- (001)-oriented Fe2LaGe2 surface (No. 139), terminated by a half layer of La over Ge: r²SCAN surface formation energy 1.33 J/m²
- CaSb4Te7 (No. 164): r2SCAN+rVV10 average on-site IFC (Ca) 68 N/m, average on-site IFC (Sb) 70 N/m, average on-site IFC (Te) 67 N/m
- OsBiO4 (No. 15): r²SCAN bulk modulus B_0 103 GPa
- CdCuAgGeSe4 (No. 82), V_Cd, in the growth regime where the defect forms most readily: r2SCAN+rVV10 with HSE06 band edges (remark: further charges may be stable) formation energy with the Fermi level at midgap 1.29 eV
- CmCl3 (No. 176): r²SCAN largest on-site spin moment 6.779 μB
- Co2CuF6 (No. 136): r2SCAN+U shifted to the HSE06 gap RI (long-wavelength limit) 1.57, electronic part of the relative permittivity (ε_el) 2.48, real part of the complex refractive index at 589 nm 1.60, long-wavelength Δn 0.021, optical birefringence at 589 nm 0.030, V_d 29
- sillimanite (Al2SiO5) (Pnma), Al on Si's site, in the growth that favours it most: r2SCAN with HSE06 band edges formation energy with the Fermi level at midgap 0.23 eV
- BeNa2B2O5 (No. 15), Be_i: r2SCAN with HSE06 band edges number of singly occupied orbitals in the +2 charge state 0.00, number of singly occupied orbitals in the 0 charge state 0.00, number of singly occupied orbitals in the -1 charge state 1
- C10H14CuN4O12 (No. 2): r2SCAN+rVV10 G-modulus 10.0 GPa, tensile modulus 26.5 GPa, Poisson's coefficient ν 0.33, ρ 2.01 g/cc, bulk modulus (K) 18.1 GPa, universal anisotropy index (5G_V/G_R + K_V/K_R − 6) 7.4
- InAuHf4 (No. 123): r²SCAN reflectance (λ = 450 nm) 53 %, reflectance (λ = 550 nm) 55 %, reflectance (λ = 633 nm) 54 %, reflectance (λ = 650 nm) 53 %
- Cr4W3V (No. 123): r²SCAN shortest V–Cr bond length 2.57 Å, shortest W–Cr bond length 2.60 Å
- PbNi6Y12 (No. 204): r²SCAN Y-4d N(E_F) per eV per Y atom 0.84, Ni-3d N(E_F) per eV per Ni atom 0.43, Pb-6s N(E_F) per eV per Pb atom 0.015, Pb-6p N(E_F) per eV per Pb atom 0.38
- YMgIn (P-62m), (10-10) surface, ending in In over Y: r²SCAN WF 3.99 eV
- CsRb3I4 (Cmmm): HSE calculated min. direct gap 4.91 eV, calculated band gap with SOC 4.57 eV, calculated min. direct gap (incl. SOC) 4.57 eV
- AcTl5Te4 (No. 12): r2SCAN+rVV10 V_zz at the Ac nucleus 3.48 ×10²¹ V/m², EFG asymmetry parameter η at the Ac site 0.21
- AgPF6 (Fm-3m), holes: HSE06 + SOC (remark: The holes are so heavy that they may hop rather than move in bands, which the calculation assumes) maximum PF/τ at 300 K 15 ×10¹⁰ W/(m K² s), maximum PF/τ at 600 K 13 ×10¹⁰ W/(m K² s), maximum PF/τ at 900 K 10 ×10¹⁰ W/(m K² s)
- Al4Ni3Tc7V7B14 (No. 38): GGA-PBEsol G-modulus 167 GPa, tensile modulus 413 GPa
- SiO2(001) (P41212)/NdBO3(101) (Pnma) junction: r2SCAN+rVV10 with HSE06 band edges (remark: 4f levels left out) band offset VBM(SiO2) − VBM(NdBO3) -0.234 eV, band offset CBM(SiO2) − CBM(NdBO3) 0.899 eV
- Ca4Zn2Ga (R-3m): r²SCAN (remark: metallic, and in good metals electrons carry most of the heat) bulk-to-shear modulus ratio 1.65, v_l 4.13 km s⁻¹, sound velocity v_T (shear mode) 2.39 km s⁻¹, Debye-averaged speed of sound 2.65 km s⁻¹, Debye temperature 261 K, minimum phonon thermal conductivity 0.54 W m⁻¹ K⁻¹
- Y3CeTl4S8 (No. 166): r2SCAN+rVV10 volume 26.4 Å³/atom
- (001)-oriented IrSc2O6 surface (No. 136), 4.7 Å thick film: r²SCAN density of electronic states g(E) within roughly 0.2 eV on either side of the Fermi level 0.692 states/eV per atom
- Ra2OsO6 (Fm-3m): r²SCAN weighted surface energy γ̄ (Wulff shape) 0.31 J/m², area fraction of the dominant facet family in the Wulff shape 100 %, particle flatness (Wulff model) 1, elongation of the Wulff shape 1, degree of sphericity of the equilibrium crystal habit 0.85, E_f of a 5 nm nanoparticle -1.992 eV/atom
- TiCeF7 (No. 4): r2SCAN+U net magnetic moment μ 0.11 μB per atom
- InMg2AgSe4 (No. 8): r2SCAN + SOC energy separation of the spin-split valence bands 0.00 meV, k-linear spin-splitting coefficient of the valence band 0.06 eV Å, conduction band spin-splitting energy 0.00 meV, coefficient α of the linear-in-k spin splitting in the conduction band 0.18 eV Å
- Mg2SiSe4 (No. 121): r²SCAN Kurtz–Perry effective second-harmonic generation coefficient d_KP 6.85 pm/V, d_max for E(2ω) ∥ E(ω) 9.35 pm/V, Miller δ 0.144 pm/V
- Gd3Ni5Al19 (Cmcm): r²SCAN net magnetic moment μ 0.00 μB per atom
- Rh5Zn6Ga (Immm): r²SCAN ω_p 4.23 eV, rms Fermi velocity ⟨v_F²⟩^(1/2) 6.37 ×10⁵ m/s, interconnect figure of merit ρλ 19.1 ×10⁻¹⁶ Ω m², minimum plasma frequency 3.54 eV, maximum plasma frequency 4.93 eV, ρλ along the most favorable axis 15.1 ×10⁻¹⁶ Ω m²
- AlRu2La2 (No. 71): r²SCAN V_zz at the La nucleus -8.10 ×10²¹ V/m², EFG asymmetry parameter η at the La site 0.35, size of the La NMR quadrupolar coupling C_Q 40.4 MHz, highest-frequency La NQR line 8.54 MHz, V_zz at the Ru nucleus -12.9 ×10²¹ V/m², EFG asymmetry parameter η at the Ru site 0.55
- γ-sodium ferrite: r2SCAN+U and HSE06 highest polar LO phonon frequency 756 cm⁻¹
- P6222 TaGe2(0001) on R-3m KLaS2(0001): r2SCAN+rVV10 (remark: this method failed a lab check: work of separation) work per unit area to separate the interface into two free surfaces 0.26 J/m²
- VClBr3 (No. 31), at 3 gigapascals: r2SCAN+rVV10 calculated VBM–CBM gap 0.24 eV
- Nb3Al2C(110) (P4132) on AlInP2(100) (P-4m2) [zincblende (110)]: r2SCAN+rVV10 shortest interatomic distance across the interface 2.39 Å, interface dipole -0.38 eV